Calculated properties

| compound | symmetry | method | colour CIELAB (L*) | colour CIELAB (a*) | colour CIELAB (b*) | colour CIELAB (C*) |
|---|---|---|---|---|---|---|
| Sr5Zn5Ga2 | C2/m | r²SCAN | 79 | 6 | 7 | 9 |
| SrCa5Pd6 | Immm | r²SCAN | 84 | 1 | 16 | 16 |
| tetragonal La2Ni3PdGe4 | P-4m2 | r²SCAN | 74 | -2 | 7 | 8 |
| orthorhombic Pd4TlSb2As | Imm2 | r²SCAN | 83 | 0.00 | 9 | 9 |